Crystal & Space group & Method & Result \\
\hline
Ni4SnGeS8 & F-43m & LDA & cell volume V 928.5 Å³; number of formula units Z 4 \\
InGa4Sb5 & R3m & MACE-MPA-0 (machine-learned potential) & cell volume V (hexagonal axes) 931.7 Å³; number of formula units Z 3 \\
ScPtCuZn & F-43m & r2SCAN & cell volume V (Z = 4) 244.4 Å³; volume per atom 15.28 Å³ \\
Y3ZrIr8 & R3m & r2SCAN & cell volume V (hexagonal axes) 632.5 Å³; number of formula units Z 3 \\
ZrIr3Ge4 & Pm & r2SCAN & cell volume V (Z = 1) 134.5 Å³ \\
Cu2HgIn2Se3S2 & Cm & PBEsol & cell volume V 470.0 Å³; number of atoms in the cell 20; volume per atom 23.50 Å³ \\
IrNi3Si8 & R-3m & GFN1-xTB (tight binding) & cell volume V (hexagonal axes, 36 atoms) 552.3 Å³ \\
SrPbSn2O6 & P4/mmm & PBEsol & cell volume V 134.8 Å³; number of atoms in the cell 10 \\